Simulation summary

AgZn4Al2 [R-3m] was studied in r2SCAN, where its Bader partial charge averaged over Ag sites equals -0.17 e, its Bader partial charge averaged over Zn sites equals -0.10 e and its Bader partial charge averaged over Al sites equals 0.28 e. La2Pd6B [P-3m1] was studied in r2SCAN, where its Bader partial charge averaged over La sites equals 1.54 e, its Bader partial charge averaged over Pd sites equals -0.54 e and its Bader partial charge averaged over B sites equals 0.16 e. NpIBr6 [C2/m] was studied in r2SCAN+rVV10, where its Bader partial charge averaged over Np sites equals 2.12 e, its Bader partial charge averaged over I sites equals 0.25 e and its Bader partial charge averaged over Br sites equals -0.40 e. Within r2SCAN, Sc2PtZn [P4/mmm] is found to have a Bader partial charge averaged over Sc sites of 1.57 e, a Bader partial charge averaged over Pt sites of -1.94 e and a Bader partial charge averaged over Zn sites of -1.21 e. C11H15N5OS2 [P-1] was studied in r2SCAN+rVV10, where its Bader partial charge averaged over C sites equals 0.37 e, its Bader partial charge averaged over H sites equals 0.06 e, its Bader partial charge averaged over O sites equals -1.21 e, its Bader partial charge averaged over N sites equals -0.88 e and its Bader partial charge averaged over S sites equals 0.27 e. Within r2SCAN, Ti4Ru [R-3m] is found to have a Bader partial charge averaged over Ti sites of 0.72 e and a Bader partial charge averaged over Ru sites of -2.87 e. PdCrTeO6 [P42nm] was studied in r2SCAN, where its Bader partial charge averaged over Pd sites equals 1.39 e, its Bader partial charge averaged over Cr sites equals 1.93 e, its Bader partial charge averaged over Te sites equals 3.38 e and its Bader partial charge averaged over O sites equals -1.12 e. PtAg4Au7 [P-1] was studied in r2SCAN, where its Bader partial charge averaged over Pt sites equals -0.23 e, its Bader partial charge averaged over Ag sites equals 0.25 e and its Bader partial charge averaged over Au sites equals -0.11 e. RbRe2O2F9 [P2/c] was studied in r2SCAN+rVV10, where its Bader partial charge averaged over Rb sites equals 0.94 e, its Bader partial charge averaged over Re sites equals 3.07 e, its Bader partial charge averaged over O sites equals -0.68 e and its Bader partial charge averaged over F sites equals -0.64 e. Y5Rh4Si10 [P4/mbm] was studied in r2SCAN, where its Bader partial charge averaged over Y sites equals 1.69 e, its Bader partial charge averaged over Rh sites equals -1.46 e and its Bader partial charge averaged over Si sites equals -0.26 e. C9H11ClN2O [P-1] was studied in r2SCAN+rVV10, where its Bader partial charge averaged over C sites equals 0.19 e, its Bader partial charge averaged over H sites equals 0.27 e, its Bader partial charge averaged over O sites equals -1.23 e, its Bader partial charge averaged over N sites equals -1.35 e and its Bader partial charge averaged over Cl sites equals -0.77 e. Within r2SCAN, Rh6ZnGa5 [Cmmm] is found to have a Bader partial charge averaged over Rh sites of -0.65 e, a Bader partial charge averaged over Zn sites of 0.53 e and a Bader partial charge averaged over Ga sites of 0.68 e.